First-principles data

SnCu2Ba (#166)
functional: r2SCAN meta-GGA
width of the hyperbolic frequency range: 0.00 eV
mean imaginary part of the interband dielectric function from 800 to 2500 nm: 18

C20H17GeN (#2)
functional: r²SCAN+rVV10
EFG Vzz (N): -7.71 ×10²¹ V/m²
EFG asymmetry (N): 0.16
N quadrupolar coupling magnitude: 3.81 MHz
frequency of the uppermost N NQR line: 3.01 MHz
EFG Vzz (Ge): 7.92 ×10²¹ V/m²
EFG asymmetry (Ge): 0.11

TiAl2O5 (#15)
functional: a learned potential, harmonic, on a structure that the potential relaxed and DFT didn't
lowest zone-center optical phonon frequency (MLIP, imaginary shown as negative): 111 1/cm
highest Γ-point phonon frequency without LO-TO splitting (machine-learning potential): 845 1/cm
minimum phonon frequency over cell-doubling q-points with a machine-learned interatomic potential (negative values denote imaginary frequencies): 82 1/cm
MLIP minimum phonon frequency ω_min (negative if imaginary, otherwise 0): 0 1/cm
maximum phonon frequency (machine-learning potential): 972 1/cm
first moment of the normalised phonon DOS from a machine-learned potential: 460 1/cm

CaSi3Ge (#42)
functional: DFT (PBEsol)
density: 3.455 g/cm³
average nearest-neighbour interatomic distance: 2.612 Å
unit-cell edge length a: 6.099 Å
unit cell dimension b: 6.980 Å
c-axis lattice parameter: 8.894 Å
average Si-site bond length (first coordination sphere): 2.816 Å

Ge2V2O7 (#15)
functional: r²SCAN+U
square root of the a-axis mean-square displacement of Ge at 298 K: 0.079 Å
square root of the b-axis mean-square displacement of Ge at 298 K: 0.079 Å
square root of the c-axis mean-square displacement (MSD) of Ge at 298 K: 0.078 Å
square root of the a-axis mean-square displacement of V at 298 K: 0.081 Å
square root of the b-axis mean-square displacement of V at 298 K: 0.067 Å
square root of the c-axis mean-square displacement (MSD) of V at 298 K: 0.076 Å

Ac6TeO12 (#148)
functional: r2SCAN meta-GGA
mean atomic volume: 17.8 Å^3/atom

Ba2NF(0001) on a CaMg2Sb2(0001) substrate
functional: r²SCAN+rVV10
W_sep: 0.91 J m-2
d_min (film–substrate): 1.91 Å
interfacial dipole energy: -0.86 eV

C5H7O2Tl (#45)
functional: r²SCAN+rVV10
band gap pressure coefficient: -145 meV/GPa
calculated hydrostatic deformation potential of the gap (dE_g/dlnV): 2.09 eV
calculated direct-gap volume deformation potential aV: 1.40 eV
modulus of hydrostatic compression: 14.4 GPa

CoFeMn2Y2Ge4 (#21)
functional: r²SCAN+rVV10
formation energy from the elements: -0.58 eV per atom

Al2InP3 (#9)
functional: r2SCAN meta-GGA
lattice thermal conductivity κa at 300 K from r2SCAN BTE calculations: 25.32 W m-1 K-1
BTE-calculated b-direction phonon thermal conductivity κph at 300 K in r2SCAN: 21.62 W m-1 K-1
c-axis lattice thermal conductivity at 300 K from the Boltzmann transport equation with r2SCAN: 26.09 W m-1 K-1
cutoff MFP giving half of the total lattice thermal conductivity at 300 K by the BTE with the r2SCAN meta-GGA: 537.9 nm
direction-averaged phonon thermal conductivity of the isotopically pure crystal at 300 K from the Boltzmann transport equation with r2SCAN: 24.36 W m-1 K-1
four-phonon contribution to the total scattering rate of heat-carrying phonons at 300 K (BTE, r2SCAN): 6.0 %

SnAuMg2 (#123)
functional: r2SCAN meta-GGA
mean atomic volume: 20.6 Å^3/atom

Tm2BaS4 (#62)
functional: r²SCAN+rVV10
elastic modulus c11: 113 GPa
elastic modulus c12: 38.7 GPa
elastic modulus c13: 44.6 GPa
elastic modulus c22: 132 GPa
elastic modulus c23: 52.4 GPa
elastic modulus c33: 124 GPa

ScSb(100) on a SnO2(110) substrate
functional: r²SCAN+rVV10
d_min (film–substrate): 1.99 Å
interfacial dipole energy: -1.48 eV

Bi2Rh (#2)
functional: r²SCAN+rVV10
density of states at the Fermi energy: 0.18 per eV per atom

Ca2Ti7O16 (R-3), (02-21) surface, ending in O over 3 O and Ti, from the bulk band edges
functional: HSE06 hybrid DFT
E_vac − E_CBM: 3.49 eV

SrPt4B (P6/mmm)
functional: r2SCAN meta-GGA
plasma frequency ωp: 4.11 eV
r.m.s. Fermi speed: 5.02 ×10⁵ m/s
ρλ: 15.6 ×10⁻¹⁶ Ω m²
plasma frequency along the direction where it is lowest: 3.45 eV
largest principal value of ωp: 5.18 eV
product of resistivity and electron mean free path along the most favourable axis: 10.7 ×10⁻¹⁶ Ω m²

Pd2TeSeO6 (#8)
functional: vdW-DF3-opt1
calculated bandgap energy: 0.85 eV

CrNb14Ti (#65)
functional: r2SCAN meta-GGA
EFG Vzz (Ti): 1.61 ×10²¹ V/m²
EFG asymmetry (Ti): 0.53
Ti quadrupolar coupling magnitude: 9.59 MHz
frequency of the uppermost Ti NQR line: 2.00 MHz
EFG Vzz (Cr): -0.40 ×10²¹ V/m²
EFG asymmetry (Cr): 0.56

SrPtIn2 (Cmcm)
functional: r2SCAN meta-GGA
ωp: 4.3 eV
vF,rms: 0.65 ×10⁶ m/s
sum of the spin-up and spin-down DOS at the Fermi energy: 0.40 per eV per atom
λ: 0.33
transport e-ph coupling strength (λtr): 0.33
phonon energy at 50% of the integrated transport EPC strength λtr: 10 meV

GeSbS (#12)
functional: r²SCAN+rVV10
centre of gravity of the occupied Sb 5p states with respect to the Fermi energy: -2.44 eV
3p orbital population per S atom (occupied states): 4.5
centre of gravity of the occupied S 3p states with respect to the Fermi energy: -3.30 eV

As2OS2 (#2)
functional: r²SCAN+rVV10
valence band DOS mass: 1.9 m0
valence band effective density of states Nv at 300 K: 6.7e+19 cm⁻³
ΔE(VB1–VB2): 0.22 eV

EuPbTe2 (#123)
functional: r²SCAN+rVV10
splitting between the top valence band and the next same-spin band: 0.00 eV

In6P5As (#25), Zn_In (site 4 of 4), 1 in 12
functional: AM05
calculated largest gap near EF: 0.492 eV
calculated energy gap between occupied and unoccupied states: 0.000 eV

Al5InSrBa4 (#187)
functional: r2SCAN meta-GGA
worst-axis resistivity scaling figure of merit ρ0 × λ: 31.2 ×10⁻¹⁶ Ω m²